## CeH6NaOs (#216), 189Os Mössbauer spectrum
r²SCAN results
isomer shift against a source of ¹⁸⁹Ir (Os): -0.02 mm/s
quadrupole coupling (Os): 0.00 mm/s

## TiOsP (P-62m), 189Os Mössbauer spectrum
r²SCAN results
isomer shift against a source of ¹⁸⁹Ir (Os): 0.27 mm/s

## orthorhombic OsB2 (Pmmn), 189Os Mössbauer spectrum
r²SCAN results
isomer shift against a source of ¹⁸⁹Ir (Os): 0.29 mm/s

## OOsPPa (#129), 189Os Mössbauer spectrum
r²SCAN results
isomer shift against a source of ¹⁸⁹Ir (Os): 0.28 mm/s

## O8OsS2Tl (#12), 189Os Mössbauer spectrum
r²SCAN results
isomer shift against a source of ¹⁸⁹Ir (Os): 2.65 mm/s

## Sc2OsTl (P4/mmm), 189Os Mössbauer spectrum
r²SCAN results
isomer shift against a source of ¹⁸⁹Ir (Os): -1.04 mm/s